Simulation summary

Task: estimate the PBEsol result for CrGa [Pm$\bar{3}$m, #221].
Answer: cell volume (2 atoms) 27.45 Å³

Q: What does r2SCAN+rVV10 give for Cu$_{2}$Sn$_{3}$SiN$_{4}$ [P2$_{1}$, #4]?
A: The cell volume is 1463 Å³ and the number of atoms in the cell is 80.

Q: What does r2SCAN give for ScAlTiO5 [C2/c]?
A: The cell volume (64 atoms) is 771.2 Å³ and the volume per atom is 12.05 Å³.

Q: What does r2SCANh give for beta-sodium gallate?
A: The cell volume is 208.0 Å³ and the number of atoms in the cell is 16.

Q: What does r2SCAN give for CdPuO$_{4}$ [Cmmm, #65]?
A: The cell volume is 167.5 Å³ and the number of atoms in the cell is 12.

Task: estimate the rev-vdW-DF2 result for Mo$_{2}$Al [I4/mcm, #140].
Answer: cell volume 184.0 Å³ and number of formula units Z 4

Task: estimate the PET-OMat-S (machine-learned potential) result for Fe$_{2}$Co$_{3}$Pt$_{3}$ [P$\bar{4}$m2, #115].
Answer: cell volume 101.3 Å³ and number of formula units Z 1

Task: estimate the PBE+U result for Pb3Zr2HfO9 [Amm2].
Answer: cell volume 446.4 Å³ and number of formula units Z 2